First-principles data

According to r²SCAN, the strontium iridium boride SrIr<sub>4</sub>B<sub>4</sub> (P4<sub>2</sub>/n) has a V<sub>zz</sub> at the Sr nucleus of 6.45 ×10²¹ V/m², a η of the EFG at Sr of 0.00, a magnitude of e²qQ/h at the Sr site of 47.6 MHz, a highest nuclear quadrupole resonance frequency of strontium of 7.93 MHz, a V<sub>zz</sub> at the B nucleus of 1.43 ×10²¹ V/m² and a η of the EFG at B of 0.70.
According to r2SCAN+U, the barium copper titanium oxide Ba<sub>4</sub>Cu<sub>3</sub>TiO<sub>9</sub> (Pm-3n) has a V<sub>zz</sub> at the Ba nucleus of -14.4 ×10²¹ V/m², a η of the EFG at Ba of 0.00, a magnitude of e²qQ/h at the Ba site of 82.1 MHz, a highest nuclear quadrupole resonance frequency of barium of 41.0 MHz, a V<sub>zz</sub> at the Cu nucleus of -2.96 ×10²¹ V/m² and a η of the EFG at Cu of 0.10.
At the r2SCAN+rVV10 level, the rubidium protactinium chloride RbPaCl<sub>14</sub> (P1) shows a V<sub>zz</sub> at the Rb nucleus of -1.61 ×10²¹ V/m², a η of the EFG at Rb of 0.77, a magnitude of e²qQ/h at the Rb site of 5.21 MHz and a highest nuclear quadrupole resonance frequency of rubidium of 2.85 MHz.
According to r2SCAN+rVV10, Cs2SnSeS2 (C2/m) has a V<sub>zz</sub> at the Sn nucleus of -14.2 ×10²¹ V/m², a η of the EFG at Sn of 0.87, a V<sub>zz</sub> at the Se nucleus of 39.5 ×10²¹ V/m² and a η of the EFG at Se of 0.06.
At the r²SCAN level, the thallium mercury cadmium fluoride Tl<sub>3</sub>HgCd<sub>2</sub>F<sub>9</sub> (P-3m1) shows a V<sub>zz</sub> at the Cd nucleus of -0.16 ×10²¹ V/m² and a η of the EFG at Cd of 0.00.
According to r2SCAN+rVV10, antiperovskite Rb<sub>3</sub>OBr has a V<sub>zz</sub> at the Rb nucleus of -21.0 ×10²¹ V/m², a η of the EFG at Rb of 0.00, a magnitude of e²qQ/h at the Rb site of 67.6 MHz, a highest nuclear quadrupole resonance frequency of rubidium of 33.8 MHz, a V<sub>zz</sub> at the O nucleus of 0.00 ×10²¹ V/m² and a V<sub>zz</sub> at the Br nucleus of 0.00 ×10²¹ V/m².
According to r²SCAN, Ni2B (Pnma) has a V<sub>zz</sub> at the B nucleus of 0.38 ×10²¹ V/m², a η of the EFG at B of 0.96, a magnitude of e²qQ/h at the B site of 0.377 MHz and a highest nuclear quadrupole resonance frequency of boron of 0.216 MHz.
At the r²SCAN level, the magnesium scandium tin oxide MgSc<sub>2</sub>SnO<sub>6</sub> (R3) shows a V<sub>zz</sub> at the Mg nucleus of 0.54 ×10²¹ V/m², a η of the EFG at Mg of 0.00, a magnitude of e²qQ/h at the Mg site of 2.62 MHz, a highest nuclear quadrupole resonance frequency of magnesium of 0.785 MHz, a V<sub>zz</sub> at the Sn nucleus of 2.28 ×10²¹ V/m² and a η of the EFG at Sn of 0.00.
At the r²SCAN level, MnPd5Al (P4/mmm) shows a V<sub>zz</sub> at the Mn nucleus of -0.28 ×10²¹ V/m², a η of the EFG at Mn of 0.00, a magnitude of e²qQ/h at the Mn site of 2.20 MHz, a highest nuclear quadrupole resonance frequency of manganese of 0.659 MHz, a V<sub>zz</sub> at the Al nucleus of -0.45 ×10²¹ V/m² and a η of the EFG at Al of 0.00.
At the r²SCAN level, the yttrium ruthenium silicide Y<sub>5</sub>RuSi<sub>2</sub> (Pbam) shows a V<sub>zz</sub> at the Ru nucleus of -14.4 ×10²¹ V/m², a η of the EFG at Ru of 0.52, a magnitude of e²qQ/h at the Ru site of 160 MHz, a highest nuclear quadrupole resonance frequency of ruthenium of 45.8 MHz, a V<sub>zz</sub> at the Si nucleus of 1.65 ×10²¹ V/m² and a η of the EFG at Si of 0.20.
According to r²SCAN, intermetallic ZnGa<sub>2</sub>Al<sub>9</sub> (P4/mmm) has a V<sub>zz</sub> at the Zn nucleus of -0.25 ×10²¹ V/m², a η of the EFG at Zn of 0.00, a magnitude of e²qQ/h at the Zn site of 0.724 MHz and a highest nuclear quadrupole resonance frequency of zinc of 0.217 MHz.
According to r²SCAN, NbO2 (I41/a) has a V<sub>zz</sub> at the Nb nucleus of -3.25 ×10²¹ V/m², a η of the EFG at Nb of 0.82, a magnitude of e²qQ/h at the Nb site of 25.1 MHz and a highest nuclear quadrupole resonance frequency of niobium of 3.95 MHz.
At the r2SCAN+U level, Sr2WMoO6 (P21/c) shows a V<sub>zz</sub> at the Mo nucleus of 2.59 ×10²¹ V/m², a η of the EFG at Mo of 0.29, a magnitude of e²qQ/h at the Mo site of 1.38 MHz and a highest nuclear quadrupole resonance frequency of molybdenum of 0.406 MHz.
At the r2SCAN+rVV10 level, SiCl2 (Pnma) shows a V<sub>zz</sub> at the Si nucleus of -4.63 ×10²¹ V/m² and a η of the EFG at Si of 0.72.
According to r²SCAN, Sr2Ag3InSn4 (P-4m2) has a V<sub>zz</sub> at the Sr nucleus of 2.39 ×10²¹ V/m², a η of the EFG at Sr of 0.48, a magnitude of e²qQ/h at the Sr site of 17.6 MHz, a highest nuclear quadrupole resonance frequency of strontium of 2.88 MHz, a V<sub>zz</sub> at the In nucleus of -5.69 ×10²¹ V/m² and a η of the EFG at In of 0.00.
At the r²SCAN level, YCo2Ga (R-3m) shows a V<sub>zz</sub> at the Y nucleus of -11.3 ×10²¹ V/m², a η of the EFG at Y of 0.00, a V<sub>zz</sub> at the Co nucleus of 4.70 ×10²¹ V/m², a η of the EFG at Co of 0.00, a magnitude of e²qQ/h at the Co site of 47.8 MHz and a highest nuclear quadrupole resonance frequency of cobalt of 10.2 MHz.
At the r2SCAN+U level, AgMnV2O7 (C2) shows a V<sub>zz</sub> at the V nucleus of 4.28 ×10²¹ V/m², a η of the EFG at V of 0.17, a magnitude of e²qQ/h at the V site of 5.38 MHz and a highest nuclear quadrupole resonance frequency of vanadium of 1.15 MHz.
At the r²SCAN level, the silver scandium tungsten oxide AgScW<sub>2</sub>O<sub>8</sub> (C2/c) shows a V<sub>zz</sub> at the Ag nucleus of -3.07 ×10²¹ V/m², a η of the EFG at Ag of 0.51, a V<sub>zz</sub> at the Sc nucleus of -2.24 ×10²¹ V/m², a η of the EFG at Sc of 1, a magnitude of e²qQ/h at the Sc site of 11.9 MHz and a highest nuclear quadrupole resonance frequency of scandium of 2.28 MHz.
According to r²SCAN, the scandium molybdenum copper carbide Sc<sub>2</sub>Mo<sub>4</sub>Cu<sub>3</sub>C<sub>3</sub> (C2/c) has a V<sub>zz</sub> at the Sc nucleus of 3.70 ×10²¹ V/m², a η of the EFG at Sc of 0.29, a magnitude of e²qQ/h at the Sc site of 19.7 MHz and a highest nuclear quadrupole resonance frequency of scandium of 4.18 MHz.
At the r2SCAN+U level, CuCd(SeO<sub>3</sub>)<sub>2</sub> (P2<sub>1</sub>/c) shows a V<sub>zz</sub> at the Cu nucleus of -13.9 ×10²¹ V/m², a η of the EFG at Cu of 0.27, a magnitude of e²qQ/h at the Cu site of 74.2 MHz, a highest nuclear quadrupole resonance frequency of copper of 37.5 MHz, a V<sub>zz</sub> at the Cd nucleus of -8.73 ×10²¹ V/m² and a η of the EFG at Cd of 0.97.
According to r²SCAN, the niobium tungsten molybdenum boride NbWMo<sub>2</sub>B<sub>4</sub> (Amm2) has a V<sub>zz</sub> at the Nb nucleus of 1.07 ×10²¹ V/m², a η of the EFG at Nb of 0.44, a magnitude of e²qQ/h at the Nb site of 8.24 MHz, a highest nuclear quadrupole resonance frequency of niobium of 1.35 MHz, a V<sub>zz</sub> at the W nucleus of 7.51 ×10²¹ V/m² and a η of the EFG at W of 0.96.
According to r²SCAN, the lanthanum silver gold silicide LaAgAuSi<sub>2</sub> (I-4m2) has a V<sub>zz</sub> at the La nucleus of 1.70 ×10²¹ V/m², a η of the EFG at La of 0.00, a magnitude of e²qQ/h at the La site of 8.49 MHz, a highest nuclear quadrupole resonance frequency of lanthanum of 1.82 MHz, a V<sub>zz</sub> at the Ag nucleus of -3.84 ×10²¹ V/m² and a η of the EFG at Ag of 0.00.
At the r2SCAN+rVV10 level, C<sub>10</sub>H<sub>9</sub>NO (P2<sub>1</sub>) shows a V<sub>zz</sub> at the O nucleus of -17.9 ×10²¹ V/m², a η of the EFG at O of 0.28, a magnitude of e²qQ/h at the O site of 11.1 MHz, a highest nuclear quadrupole resonance frequency of oxygen of 3.27 MHz, a V<sub>zz</sub> at the N nucleus of -7.76 ×10²¹ V/m² and a η of the EFG at N of 0.04.
According to r2SCAN+rVV10, the strontium bismuth selenide Sr<sub>2</sub>BiSe<sub>4</sub> (Pbam) has a V<sub>zz</sub> at the Sr nucleus of -2.93 ×10²¹ V/m², a η of the EFG at Sr of 0.99, a magnitude of e²qQ/h at the Sr site of 21.6 MHz, a highest nuclear quadrupole resonance frequency of strontium of 3.30 MHz, a V<sub>zz</sub> at the Bi nucleus of -21.5 ×10²¹ V/m² and a η of the EFG at Bi of 0.08.
At the r²SCAN level, URhGa (P-62m) shows a V<sub>zz</sub> at the Ga nucleus of -5.24 ×10²¹ V/m², a η of the EFG at Ga of 0.08, a magnitude of e²qQ/h at the Ga site of 21.7 MHz and a highest nuclear quadrupole resonance frequency of gallium of 10.8 MHz.
At the r²SCAN level, CsNa4Cu3F12 (Im-3) shows a V<sub>zz</sub> at the Cs nucleus of 0.00 ×10²¹ V/m², a V<sub>zz</sub> at the Na nucleus of 0.85 ×10²¹ V/m², a η of the EFG at Na of 0.00, a magnitude of e²qQ/h at the Na site of 2.15 MHz, a highest nuclear quadrupole resonance frequency of sodium of 1.07 MHz and a V<sub>zz</sub> at the Cu nucleus of -15.3 ×10²¹ V/m².
According to r2SCAN+U, the rubidium manganese oxide Rb<sub>3</sub>MnO<sub>4</sub> (C2) has a V<sub>zz</sub> at the Mn nucleus of -0.69 ×10²¹ V/m², a η of the EFG at Mn of 0.25, a magnitude of e²qQ/h at the Mn site of 5.47 MHz and a highest nuclear quadrupole resonance frequency of manganese of 1.62 MHz.
At the r²SCAN level, the scandium copper boride ScCuB<sub>4</sub> (Pbam) shows a V<sub>zz</sub> at the Sc nucleus of -0.49 ×10²¹ V/m², a η of the EFG at Sc of 0.23, a magnitude of e²qQ/h at the Sc site of 2.62 MHz, a highest nuclear quadrupole resonance frequency of scandium of 0.557 MHz, a V<sub>zz</sub> at the Cu nucleus of 1.55 ×10²¹ V/m² and a η of the EFG at Cu of 0.09.
According to r2SCAN+U, chromium antimonate (CrSbO<sub>4</sub>) (I-4m2) has a V<sub>zz</sub> at the Cr nucleus of -0.049 ×10²¹ V/m², a η of the EFG at Cr of 0.00, a magnitude of e²qQ/h at the Cr site of 0.177 MHz, a highest nuclear quadrupole resonance frequency of chromium of 0.088 MHz, a V<sub>zz</sub> at the Sb nucleus of -15.3 ×10²¹ V/m² and a η of the EFG at Sb of 0.00.
At the r2SCAN+rVV10 level, the lead aluminum telluride PbAl<sub>2</sub>Te<sub>4</sub> (P4/nbm) shows a V<sub>zz</sub> at the Pb nucleus of 5.37 ×10²¹ V/m², a η of the EFG at Pb of 0.00, a V<sub>zz</sub> at the Te nucleus of -14.4 ×10²¹ V/m² and a η of the EFG at Te of 0.98.
According to r²SCAN, the calcium silver germanide Ca<sub>3</sub>Ag<sub>2</sub>Ge<sub>3</sub> (Cmcm) has a V<sub>zz</sub> at the Ag nucleus of 8.11 ×10²¹ V/m² and a η of the EFG at Ag of 0.61.
At the r²SCAN level, the indium tin phosphide InSnP<sub>14</sub> (Pnma) shows a V<sub>zz</sub> at the In nucleus of -6.64 ×10²¹ V/m², a η of the EFG at In of 0.70, a magnitude of e²qQ/h at the In site of 124 MHz, a highest nuclear quadrupole resonance frequency of indium of 19.8 MHz, a V<sub>zz</sub> at the Sn nucleus of -18.6 ×10²¹ V/m² and a η of the EFG at Sn of 0.17.